Within r2SCAN, andalusite (Al2SiO5) (temperature: 600) is found to have a c-axis phonon thermal conductivity κph at T = 600 K (Boltzmann transport equation, r²SCAN meta-GGA) of 7.38 W m-1 K-1.